Simulation summary

[r²SCAN+rVV10] CmTe2 (P4/nmm, no. 129): energy above the ground-state hull = 0.0 meV atom⁻¹, cohesive energy = 4.39 eV per atom, DOS(EF) = 0.16 per eV per atom, Sommerfeld parameter γ from the bare DOS at EF = 0.45 ×10⁻⁴ k_B/K per atom, density ρ = 9.36 g/cm3, total magnetic moment = 0.00 μB per formula unit
[DFT (r2SCAN)] Sc2AsSe (R3m, no. 160): energy above the ground-state hull = 86 meV atom⁻¹, cohesive energy = 5.04 eV per atom, DOS(EF) = 0.64 per eV per atom, Sommerfeld parameter γ from the bare DOS at EF = 6.04 mJ/(mol K²), density ρ = 4.87 g/cm3
[DFT (r2SCAN)] La3Ag2Ga9 (Immm): energy above the ground-state hull = 53 meV atom⁻¹, cohesive energy = 3.63 eV per atom, DOS(EF) = 0.35 per eV per atom, Sommerfeld parameter γ from the bare DOS at EF = 11.3 mJ/(mol K²), density ρ = 7.26 g/cm3
[DFT (r2SCAN)] Mn2FeRu (I4/mmm): energy above the ground-state hull = 76 meV atom⁻¹, cohesive energy = 4.38 eV per atom, DOS(EF) = 0.81 per eV per atom, Sommerfeld parameter γ from the bare DOS at EF = 7.64 mJ/(mol K²), density ρ = 8.50 g/cm3
[DFT (r2SCAN)] MgRuB (Cmcm): energy above the ground-state hull = 54 meV atom⁻¹, cohesive energy = 4.98 eV per atom, DOS(EF) = 0.31 per eV per atom, Sommerfeld parameter γ from the bare DOS at EF = 2.16 mJ/(mol K²), density ρ = 5.84 g/cm3
[DFT (r2SCAN)] HfFeIrGa (F-43m, no. 216): energy above the ground-state hull = 151 meV atom⁻¹, cohesive energy = 5.79 eV per atom, DOS(EF) = 0.04 per eV per atom, Sommerfeld parameter γ from the bare DOS at EF = 0.40 mJ/(mol K²), density ρ = 14.05 g/cm3, heat of formation with spin-orbit effects included = -0.542 eV per atom
[DFT (r2SCAN)] MgPd3Ga2 (P-3m1, no. 164): energy above the ground-state hull = 24 meV atom⁻¹, cohesive energy = 3.95 eV per atom, DOS(EF) = 0.36 per eV per atom, Sommerfeld parameter γ from the bare DOS at EF = 5.04 mJ/(mol K²), density ρ = 9.04 g/cm3
[DFT (r2SCAN)] Rh3IrB3 (R-3, no. 148): energy above the ground-state hull = 61 meV atom⁻¹, cohesive energy = 6.32 eV per atom, DOS(EF) = 0.44 per eV per atom, Sommerfeld parameter γ from the bare DOS at EF = 7.21 mJ/(mol K²), density ρ = 11.48 g/cm3, heat of formation with spin-orbit effects included = -0.305 eV per atom
[DFT (r2SCAN)] Zr10CrSb4As (I422, no. 97): energy above the ground-state hull = 31 meV atom⁻¹, cohesive energy = 5.32 eV per atom, DOS(EF) = 0.71 per eV per atom, Sommerfeld parameter γ from the bare DOS at EF = 26.7 mJ/(mol K²), density ρ = 7.43 g/cm3, heat of formation with spin-orbit effects included = -0.728 eV per atom
[DFT (r2SCAN)] Y10Al3Sb3 (P-62m, no. 189): energy above the ground-state hull = 0.0 meV atom⁻¹, cohesive energy = 4.48 eV per atom, DOS(EF) = 0.55 per eV per atom, Sommerfeld parameter γ from the bare DOS at EF = 20.6 mJ/(mol K²), density ρ = 5.01 g/cm3, heat of formation with spin-orbit effects included = -0.753 eV per atom
[r²SCAN+rVV10] Ni3MnTe8 (C2/m, no. 12): energy above the ground-state hull = 30 meV atom⁻¹, cohesive energy = 3.44 eV per atom, DOS(EF) = 0.49 per eV per atom, Sommerfeld parameter γ from the bare DOS at EF = 13.8 mJ/(mol K²), density ρ = 7.35 g/cm3, heat of formation with spin-orbit effects included = -0.257 eV per atom
[DFT (r2SCAN)] La2Rh4GaGe3 (P-4m2, no. 115): energy above the ground-state hull = 16 meV atom⁻¹, cohesive energy = 5.35 eV per atom, DOS(EF) = 0.67 per eV per atom, Sommerfeld parameter γ from the bare DOS at EF = 15.8 mJ/(mol K²), density ρ = 8.72 g/cm3
[r²SCAN+rVV10] Y6Bi3Sb2Se (C2/m): energy above the ground-state hull = 9 meV atom⁻¹, cohesive energy = 4.88 eV per atom, DOS(EF) = 0.20 per eV per atom, Sommerfeld parameter γ from the bare DOS at EF = 5.5 mJ/(mol K²), density ρ = 6.99 g/cm3, heat of formation with spin-orbit effects included = -1.369 eV per atom
[DFT (r2SCAN)] Pd12SnSb3 (P4/mmm, no. 123): energy above the ground-state hull = 55 meV atom⁻¹, cohesive energy = 4.15 eV per atom, DOS(EF) = 0.64 per eV per atom, Sommerfeld parameter γ from the bare DOS at EF = 24.0 mJ/(mol K²), density ρ = 11.28 g/cm3, heat of formation with spin-orbit effects included = -0.383 eV per atom
[DFT (r2SCAN)] Mg2Rh3As (R-3m): energy above the ground-state hull = 70 meV atom⁻¹, cohesive energy = 4.30 eV per atom, DOS(EF) = 0.56 per eV per atom, Sommerfeld parameter γ from the bare DOS at EF = 7.86 mJ/(mol K²), density ρ = 7.58 g/cm3
[DFT (r2SCAN)] Ru2GeSi (P4/mmm, no. 123): energy above the ground-state hull = 61 meV atom⁻¹, cohesive energy = 5.69 eV per atom, DOS(EF) = 0.15 per eV per atom, Sommerfeld parameter γ from the bare DOS at EF = 1.36 mJ/(mol K²), density ρ = 9.67 g/cm3